First-principles data

Task: estimate the HSE06 result for rhombohedral MoPt4 (space group R-3m).
Answer: volume of the unit cell (hexagonal axes, 15 atoms) 226.6 Å³

Task: estimate the PBEsol result for rhombohedral MgLu2GeO6 (space group R3).
Answer: cell volume (hexagonal axes, Z = 3) 333.0 Å³

Q: What does r²SCAN+rVV10 give for Ra2Ba2SbI5 (space group Immm)?
A: The unit cell volume is 983.8 Å³, the number of formula units Z is 2 and the volume per atom is 49.19 Å³.

Q: What does PBE give for VWC2 (space group P63/mmc)?
A: The unit cell volume (Z = 2) is 77.84 Å³ and the volume per atom is 9.730 Å³.

Q: What does r²SCAN+rVV10 give for cubic Cs2KIrCl6 (space group Fm-3m)?
A: The volume of the conventional unit cell (40 atoms) is 1168 Å³.

Q: What does r²SCAN+rVV10 give for RbLi2I2Br (space group Pnma)?
A: The cell volume V is 809.0 Å³, the number of atoms in the cell is 24 and the volume per atom is 33.71 Å³.

Task: estimate the r²SCAN+rVV10 result for 2H-strontium nickelate.
Answer: cell volume 116.8 Å³ and number of formula units Z 2

Q: What does MACE-MPA-0 (machine-learned potential) give for monoclinic Rb2GaScO4 (space group P2/m)?
A: The cell volume (Z = 1) is 115.9 Å³.

Q: What does r²SCAN+rVV10 give for tetragonal CsLuO2 (space group P4/nmm)?
A: The volume of the unit cell is 163.4 Å³, the number of formula units Z is 2 and the volume per atom is 20.43 Å³.

Task: estimate the PBE+D3(BJ) result for tetragonal In3P2As (space group I-4m2).
Answer: volume of the unit cell 316.4 Å³, number of formula units Z 2 and volume per atom 26.37 Å³

Q: What does r2SCAN give for rhombohedral Cd2Hg5S4Se3 (space group R3m)?
A: The unit cell volume (hexagonal axes, Z = 3) is 1152 Å³.

Q: What does MACE-MPA-0 (machine-learned potential) give for trigonal CoNi2Si6 (space group P-3m1)?
A: The cell volume (Z = 1) is 119.3 Å³ and the volume per atom is 13.26 Å³.

Task: estimate the r²SCAN+rVV10 result for HgZnSn2P4 (space group I-42m).
Answer: unit cell volume (16 atoms) 378.1 Å³

Q: What does r2SCAN give for pyrochlore Lu2Rh2O7?
A: The unit cell volume (88 atoms) is 1004 Å³.

Task: estimate the r²SCAN+rVV10 result for triclinic CsTh2I5 (space group P-1).
Answer: unit-cell volume (16 atoms) 652.6 Å³

Task: estimate the r2SCAN result for monoclinic Sr3Ag3Sn8 (space group C2/m).
Answer: conventional cell volume (Z = 2) 761.6 Å³